formula  method  maximum figure of merit zT under electron doping at room temperature based on the computed lattice thermal conductivity
stannite CdCu2SiTe4  derived from AMSET without the carriers' screening of phonons (r²SCAN's bands fitted to HSE06's, with spin-orbit coupling), and from the phonons' Boltzmann equation (r²SCAN+rVV10)  0.092